According to r²SCAN, tetragonal Cs₂AsOF₅ (I4mm, tetragonal) has an isochoric molar heat capacity at 50 K of 73.8 J/(mol K), an isochoric molar heat capacity at 100 K of 109.8 J/(mol K), an isochoric molar heat capacity at 200 K of 160.2 J/(mol K), an isochoric molar heat capacity at 298 K of 186.3 J/(mol K), an isochoric molar heat capacity at 600 K of 212.4 J/(mol K) and an isochoric molar heat capacity at 1000 K of 219.6 J/(mol K).